Calculations on GdAu6Si2 [P4/mmm] with PBEsol yield a spin polarisation near the Fermi level of -11.43 % and a largest spin moment on one atom of 6.934 μB. Calculations on Co5Al4Ge [P4/mmm] with HSE06 (remark: doubtful) yield a spin polarisation near the Fermi level of 12.45 %.